When MnThI6 in R-3 is calculated with r2SCAN+rVV10, the average volume per atom is 40 Å³/atom.
We ran r2SCAN+rVV10 on Cs2I6NePd in Fm-3m, #225 and found that its average volume per atom is 39 Å³/atom.
We ran GGA-PBEsol on Al2AsGaP2 in P3m1, #156 (biaxial ε∥ = +2%, (0001) plane) and found that its average volume per atom is 22 Å³/atom.
When RuIrSi2 in P4/mmm is calculated with r²SCAN, the average volume per atom is 13 Å³/atom.